We ran r2SCAN+rVV10 on a cubic Sc2O3(110)/cubic ZrO2(110) junction and found that its ideal work of separation (W_sep) is 3.18 J/m2, its smallest cross-interface atomic separation is 2.04 angstrom and its interface dipole (ID) is -0.169 eV.
We ran r2SCAN+rVV10 on a trigonal MgCl2(0001)/trigonal CaMg2Sb2(0001) junction and found that its ideal work of separation (W_sep) is 0.178 J/m2, its smallest cross-interface atomic separation is 3.16 angstrom and its interface dipole (ID) is -0.522 eV.
When a tetragonal TiH2(101)/413 MAX phase AlTi4N3(0001) junction is calculated with r2SCAN+rVV10, the ideal work of separation (W_sep) is 3.62 J/m2, the smallest cross-interface atomic separation is 1.87 angstrom and the work function of TiH2 minus that of AlTi4N3 is -0.71 eV.
We ran r2SCAN+rVV10 on a triclinic HfZrO4(101) [baddeleyite (-101)]/rhombohedral CdCN2(01-12) junction and found that its ideal work of separation (W_sep) is 1.32 J/m2, its smallest cross-interface atomic separation is 2.12 angstrom and its interface dipole (ID) is 0.174 eV.
When a cubic Gd2O3(110)/tetragonal MgF2(100) junction is calculated with r2SCAN+rVV10, the ideal work of separation (W_sep) is 0.98 J/m2, the smallest cross-interface atomic separation is 1.95 angstrom and the interface dipole (ID) is -2.02 eV.
We ran r2SCAN+rVV10 on a hcp Lu(0001)/zircon-type YVO4(100) junction (remark: this method failed a lab check: work of separation) and found that its ideal work of separation (W_sep) is 2.58 J/m2.
We ran r2SCAN+rVV10 on an orthorhombic GeS(100)/orthorhombic Ba2ZnAs2(010) junction and found that its ideal work of separation (W_sep) is 0.628 J/m2, its smallest cross-interface atomic separation is 2.61 angstrom and its interface dipole (ID) is 1.40 eV.
We ran r2SCAN+rVV10 on a half-Heusler LiZnN(110)/cubic CdSe(110) junction and found that its ideal work of separation (W_sep) is 0.93 J/m2, its smallest cross-interface atomic separation is 2.22 angstrom and its interface dipole (ID) is -1.15 eV.